Compound	Space group	Method	Heat capacity per unit mass at 300 K [J/(g K)]
CuAu-ordered Ga0.5Al0.5As	P-4m2	DFT-r2SCAN	0.368
CaMnSi2O6	C2/c	r²SCAN+U	0.699
Sc2IrO6	P42/mnm	DFT-r2SCAN	0.452
Zr3GeO8	I-42m	DFT-r2SCAN	0.470
CaV2O5	Pmmn	r²SCAN+U	0.669
OII-HfO2	-	DFT-r2SCAN	0.270
SrAl2O4	P21	DFT-r2SCAN	0.599
CoSb3	Im-3	DFT-r2SCAN	0.225
MgGe2O5	P-1	DFT-r2SCAN	0.570